1. SnS2 (space group R-3m, #166), under biaxial strain of +0.5% in the (10-10) plane: r2SCAN+D3(BJ) (remark: doubtful) hole mass (harmonic mean over directions) 1.354 m_e
2. RhIn2 (space group P4/mmm, #123), cell parameters taken from CoIn2: MS1 density of states within about 0.2 eV of the Fermi level 0.403 states/eV per atom, mean Fermi velocity 8.598 10⁵ m/s
3. Na15Sn4 (space group I-43d, #220): r²SCAN (remark: metallic, and in good metals electrons carry most of the heat) bulk over shear modulus 1.83, longitudinal sound speed 3.39 km/s, transverse sound speed 1.90 km/s, mean sound speed 2.12 km/s, Debye temperature 205 K, minimum lattice thermal conductivity 0.42 W/(m K)
4. RhVO4 (space group I41md): r²SCAN field gradient Vzz (Rh) -4.82 ×10²¹ V/m², field gradient's asymmetry (Rh) 0.64, field gradient Vzz (V) 5.80 ×10²¹ V/m², field gradient's asymmetry (V) 0.26, quadrupole coupling size (V) 7.29 MHz, highest NQR line (V) 1.55 MHz